EV93 run on C12H12N2Te2 (P-1), +3% uniaxial strain along [001] finished: theoretical band gap = 1.61 eV
HSE06 run on Y6Al2SiS14 (P3) finished: theoretical band gap = 3.43 eV
PBEsol run on HfZnAl2 (Cmmm) finished: theoretical band gap = 0.00 eV
r2SCAN run on CaY₃Ag₂ (Pmc2₁) finished: theoretical band gap = 0.00 eV
HSE03+SOC run on BaCa₂Sn (Cmcm), (001)-oriented surface, 4.5 Å thick finished: theoretical band gap = 0.00 eV
r2SCAN+D3(BJ) run on Rb₂Na₂SeTe (P4mm), in the Cs₂Na₂SeTe lattice finished: theoretical band gap = 2.28 eV
r2SCAN run on MgB₄ (Pnma) finished: theoretical band gap = 0.43 eV
HSE06 run on Ba2MgIn2Bi4 (C2/m) finished: theoretical band gap = 0.00 eV